Simulation summary

Compound  Space group  Method  Electron Schottky barrier at the interface with GaN(10−10) from r2SCAN using HSE06 band edges [eV]  Hole Schottky barrier at the interface with GaN(10−10) from r2SCAN using HSE06 band edges [eV]
dititanium carbide (Ti2C)  Pnma  r2SCAN with HSE06's edges  0.82  2.38